Computed values

r2SCAN meta-GGA run on tetragonal ScSbSe (#129) finished: electrons per atom (filled shells, Se 4p) = 4.7, band centre from the Fermi level (filled shells, Se 4p) = -4.58 eV
r2SCAN meta-GGA run on CaPd5Au6 (Cmmm) finished: electrons per atom (filled shells, Pd 4d) = 9.5, band centre from the Fermi level (filled shells, Pd 4d) = -2.11 eV, electrons per atom (filled shells, Au 5d) = 9.7, band centre from the Fermi level (filled shells, Au 5d) = -4.21 eV
r2SCAN meta-GGA run on Ba3ScGa2O8 (C2/m) finished: electrons per atom (filled shells, Ga 4p) = 0.8, band centre from the valence band top (filled shells, Ga 4p) = -2.77 eV, electrons per atom (filled shells, O 2p) = 5.1, band centre from the valence band top (filled shells, O 2p) = -1.56 eV
r2SCAN+U run on K4PbPu3O12 (R-3) finished: electrons per atom (filled shells, K 3p) = 6.0, band centre from the valence band top (filled shells, K 3p) = -12.36 eV, electrons per atom (filled shells, Pb 6s) = 1.7, band centre from the valence band top (filled shells, Pb 6s) = -5.73 eV, electrons per atom (filled shells, Pb 6p) = 0.8, band centre from the valence band top (filled shells, Pb 6p) = -3.98 eV
r2SCAN meta-GGA run on trigonal La3Ga5HfO14 (#150) finished: electrons per atom (filled shells, La 5d) = 1.1, band centre from the valence band top (filled shells, La 5d) = -2.10 eV, electrons per atom (filled shells, La 4f) = 0.2, band centre from the valence band top (filled shells, La 4f) = -1.29 eV, electrons per atom (filled shells, Ga 4s) = 0.5, band centre from the valence band top (filled shells, Ga 4s) = -4.96 eV
r2SCAN meta-GGA run on Zn3In2Ga4 (Fmmm) finished: electrons per atom (filled shells, Ga 4s) = 1.3, band centre from the Fermi level (filled shells, Ga 4s) = -5.66 eV, electrons per atom (filled shells, Ga 4p) = 2.2, band centre from the Fermi level (filled shells, Ga 4p) = -3.98 eV
r2SCAN meta-GGA run on rhombohedral NaInS2 (#166) finished: electrons per atom (filled shells, In 5s) = 0.9, band centre from the valence band top (filled shells, In 5s) = -5.43 eV, electrons per atom (filled shells, In 5p) = 1.5, electrons per atom (filled shells, S 3p) = 4.9, band centre from the valence band top (filled shells, S 3p) = -1.64 eV
r2SCAN+rVV10 run on monoclinic Tl2BiNpS4 (#10) finished: electrons per atom (filled shells, Np 6d) = 1.9, electrons per atom (filled shells, Np 5f) = 4.2, electrons per atom (filled shells, S 3p) = 4.6
r2SCAN meta-GGA run on triclinic BaGeO3 (#2) finished: electrons per atom (filled shells, O 2p) = 5.2, band centre from the valence band top (filled shells, O 2p) = -1.62 eV
r2SCAN+U run on Nd4V5Si4O22 (P-1) finished: electrons per atom (filled shells, O 2p) = 5.0, band centre from the valence band top (filled shells, O 2p) = -4.89 eV
r2SCAN meta-GGA run on monoclinic Ti3Fe2Pd2As4 (#6) finished: electrons per atom (filled shells, Ti 3d) = 2.9, band centre from the Fermi level (filled shells, Ti 3d) = -2.22 eV, electrons per atom (filled shells, Fe 3d) = 6.8, band centre from the Fermi level (filled shells, Fe 3d) = -2.82 eV, electrons per atom (filled shells, Pd 4d) = 9.2, band centre from the Fermi level (filled shells, Pd 4d) = -3.72 eV
r2SCAN+rVV10 run on hexagonal Rb6ScSe4 (#186) finished: electrons per atom (filled shells, Rb 4p) = 6.0, band centre from the Fermi level (filled shells, Rb 4p) = -13.60 eV, electrons per atom (filled shells, Sc 3d) = 1.7, electrons per atom (filled shells, Se 4p) = 5.2, band centre from the Fermi level (filled shells, Se 4p) = -3.78 eV
r2SCAN meta-GGA run on tetragonal La2Ag3AuZn4 (#115) finished: electrons per atom (filled shells, La 5d) = 2.5, band centre from the Fermi level (filled shells, La 5d) = -2.08 eV, electrons per atom (filled shells, La 4f) = 0.2, band centre from the Fermi level (filled shells, La 4f) = -1.59 eV, electrons per atom (filled shells, Ag 4d) = 9.8, band centre from the Fermi level (filled shells, Ag 4d) = -5.26 eV
r2SCAN+rVV10 run on trigonal Y3Bi2S (#164) finished: electrons per atom (filled shells, Y 4d) = 2.0, electrons per atom (filled shells, Bi 6s) = 1.6, band centre from the Fermi level (filled shells, Bi 6s) = -11.15 eV, electrons per atom (filled shells, Bi 6p) = 3.8, band centre from the Fermi level (filled shells, Bi 6p) = -2.59 eV, electrons per atom (filled shells, S 3p) = 4.7
r2SCAN meta-GGA run on orthorhombic LaCeSi3 (#63) finished: electrons per atom (filled shells, Ce 4f) = 1.1, band centre from the Fermi level (filled shells, Ce 4f) = -0.39 eV, electrons per atom (filled shells, Si 3p) = 2.8, band centre from the Fermi level (filled shells, Si 3p) = -3.44 eV
r2SCAN+U run on Mn2SnO4 (Pbam) finished: electrons per atom (filled shells, Mn 3d) = 5.2, band centre from the valence band top (filled shells, Mn 3d) = -3.05 eV, electrons per atom (filled shells, Sn 5s) = 0.6, band centre from the valence band top (filled shells, Sn 5s) = -7.83 eV, electrons per atom (filled shells, Sn 5p) = 0.9, band centre from the valence band top (filled shells, Sn 5p) = -5.47 eV
r2SCAN meta-GGA run on cubic TiNbMoMn (#216) finished: electrons per atom (filled shells, Ti 3d) = 2.8, band centre from the Fermi level (filled shells, Ti 3d) = -1.68 eV, electrons per atom (filled shells, Nb 4d) = 4.4, band centre from the Fermi level (filled shells, Nb 4d) = -2.16 eV, electrons per atom (filled shells, Mo 4d) = 5.5, band centre from the Fermi level (filled shells, Mo 4d) = -1.96 eV
r2SCAN meta-GGA run on rhombohedral Pt2CuAu (#166) finished: electrons per atom (filled shells, Pt 5d) = 9.1, band centre from the Fermi level (filled shells, Pt 5d) = -3.09 eV, electrons per atom (filled shells, Cu 3d) = 9.8, band centre from the Fermi level (filled shells, Cu 3d) = -2.22 eV, electrons per atom (filled shells, Au 5d) = 9.7, band centre from the Fermi level (filled shells, Au 5d) = -4.29 eV
r2SCAN meta-GGA run on tetragonal Cs4TlF5 (#79) finished: electrons per atom (filled shells, F 2p) = 5.8, band centre from the valence band top (filled shells, F 2p) = -1.59 eV
r2SCAN+rVV10 run on Y2Ag3ScTe6 (C2/m) finished: electrons per atom (filled shells, Ag 4d) = 9.9, band centre from the valence band top (filled shells, Ag 4d) = -4.13 eV, electrons per atom (filled shells, Y 4d) = 1.9, electrons per atom (filled shells, Sc 3d) = 1.6, band centre from the valence band top (filled shells, Sc 3d) = -2.36 eV, electrons per atom (filled shells, Te 5s) = 1.8
r2SCAN meta-GGA run on ZrFe4Rh (F-43m) finished: electrons per atom (filled shells, Zr 4d) = 3.2, band centre from the Fermi level (filled shells, Zr 4d) = -2.56 eV, electrons per atom (filled shells, Fe 3d) = 6.7, band centre from the Fermi level (filled shells, Fe 3d) = -2.64 eV, electrons per atom (filled shells, Rh 4d) = 8.3, band centre from the Fermi level (filled shells, Rh 4d) = -2.71 eV
r2SCAN meta-GGA run on Ca2RhGa3 (R-3m) finished: electrons per atom (filled shells, Rh 4d) = 8.5, band centre from the Fermi level (filled shells, Rh 4d) = -2.26 eV, electrons per atom (filled shells, Ga 4s) = 1.2, band centre from the Fermi level (filled shells, Ga 4s) = -6.49 eV, electrons per atom (filled shells, Ga 4p) = 2.6, band centre from the Fermi level (filled shells, Ga 4p) = -2.82 eV
r2SCAN+U+rVV10 run on monoclinic C4H6NiO6 (#14) finished: electrons per atom (filled shells, Ni 3d) = 8.2, band centre from the valence band top (filled shells, Ni 3d) = -2.16 eV, electrons per atom (filled shells, H 1s) = 0.5, band centre from the valence band top (filled shells, H 1s) = -5.37 eV, electrons per atom (filled shells, C 2p) = 2.2, band centre from the valence band top (filled shells, C 2p) = -5.63 eV
r2SCAN meta-GGA run on Hf10AuSn7 (P-31m) finished: electrons per atom (filled shells, Hf 5d) = 3.2, band centre from the Fermi level (filled shells, Hf 5d) = -1.97 eV, electrons per atom (filled shells, Au 5d) = 9.5, band centre from the Fermi level (filled shells, Au 5d) = -5.57 eV, electrons per atom (filled shells, Sn 5s) = 1.3, band centre from the Fermi level (filled shells, Sn 5s) = -8.02 eV